Q: What does r2SCAN give for MgCoAl4 (Pmma)?
A: The unit cell volume (Z = 2) is 192.4 Å³.